Crystal; Space group; Theory; Result
Mn3Fe2SiC; Fd-3m; DFT (r2SCAN); "unit cell volume (Z = 16) 1258 Å³; volume per atom 11.23 Å³"
SrZnGa; Imm2; r²SCAN+D3(BJ)+SOC; "unit cell volume 275.4 Å³; number of atoms in the cell 12"
W5Si3-type Cr5Si3; -; r²SCANh; "unit cell volume 411.8 Å³; number of formula units Z 4"
BP; P63mc; DFT (r2SCAN); "unit cell volume 93.28 Å³; number of atoms in the cell 8"
CsAgAsCl6; C2; TM; "unit cell volume 588.0 Å³; number of formula units Z 2"
Rb2AsSiH; P2_1/m; DFT (r2SCAN); unit cell volume (Z = 2) 277.1 Å³
Cu2BeO4; I4_1/amd; DFT (r2SCAN); "unit cell volume 266.0 Å³; number of formula units Z 4"
Yb3Re2O10; C2/m; DFT (r2SCAN); unit cell volume (30 atoms) 360.9 Å³
Zr2V2W3; R-3m; hybrid DFT (HSE06); "unit cell volume (hexagonal axes) 348.1 Å³; number of atoms in the cell 21"
GaB3N2P2; Imm2; GFN1-xTB (tight binding); unit cell volume (16 atoms) 215.3 Å³
WC-type vanadium nitride; P-6m2; DFT-PBE; unit cell volume (2 atoms) 17.20 Å³
In2AlPSb2; I-4m2; WC; "unit cell volume 352.1 Å³; number of atoms in the cell 12; volume per atom 29.34 Å³"